First-principles data

MEAM (force field) predicts that dhcp Pd (space group P63/mmc) has a cell volume V (4 atoms) of 58.87 Å³. r²SCAN gives Au6 C4 Ta5 (space group P-3m1) a cell volume of 216.8 Å³ and a number of atoms in the cell of 15. rVV10 gives Ga2 S3 Se1 Tl2 (space group R3m) a unit cell volume (hexagonal axes) of 635.9 Å³ and a number of formula units Z of 3. r2SCAN+rVV10 predicts that SnZnSSe (space group P3m1) has a cell volume V (Z = 2) of 204.7 Å³. r2SCAN+rVV10 predicts that C12H36Cl2MoP4 (space group I-42m) has a unit cell volume (Z = 2) of 1049 Å³. r²SCAN gives Co8 Ga4 Ge1 Sc18 Si1 (space group P4/mmm) a conventional cell volume of 570.2 Å³ and a number of atoms in the cell of 32. r²SCAN gives Ca1 Cu3 La1 Ni1 (space group Cm) a volume of the conventional unit cell (12 atoms) of 222.8 Å³ and a volume per atom of 18.57 Å³. PET-OMAD-S (machine-learned potential) predicts that beta-Ag2Te (space group P21/c) has a volume of the conventional unit cell of 262.7 Å³ and a number of formula units Z of 4. rev-vdW-DF2 predicts that geversite (PtSb2) has a conventional cell volume (12 atoms) of 286.6 Å³. HISS gives Ba2CuAuO4 (space group P4/mmm) a unit cell volume (8 atoms) of 135.1 Å³. HSE06 gives Li2 O4 Si1 Sr1 (space group I-42m) a volume of the conventional unit cell (Z = 2) of 178.5 Å³. r²SCAN predicts that Ca1 Rh2 (space group Fd-3m) has a unit cell volume of 422.2 Å³ and a number of formula units Z of 8. MACE-MPA-0 (machine-learned potential) gives Pt9 Ti2 Zr1 (space group P-3m1) a unit cell volume of 189.2 Å³ and a number of formula units Z of 1. MACE-MPA-0 (machine-learned potential) gives RbF (space group Pm-3m) a conventional cell volume of 41.21 Å³ and a number of formula units Z of 1. r²SCAN predicts that GaAlBN3 (space group Imm2) has a unit-cell volume (Z = 2) of 109.1 Å³. HSE06+D3 gives Bi2 In3 Sb1 Te9 (space group Cm) a unit cell volume of 978.8 Å³, a number of atoms in the cell of 30 and a volume per atom of 32.63 Å³.